cubic Laves phase LuCo2 by r2SCAN -> perceptual lightness L* 81, CIELAB a* (+ red, − green) -5, b* (CIELAB color) 1, C*ab 5
CaNiP2O7 (P-1), at 300 K by r2SCAN+U -> phonon frequency below which 50% of the heat is carried 66 1/cm, phonon frequency below which 90% of the heat is carried 213 1/cm
calcite-type indium borate (R-3c), neutral point defect V_{O}, μ_O at the O-rich limit by HSE06 -> formation enthalpy 5.78 eV
ordered Cd0.2Zn0.8Se (R3m), under biaxial strain of -2.25% in the (0001) plane by r2SCAN -> lowest zone-center optical phonon frequency (negative if imaginary) 29.59 1/cm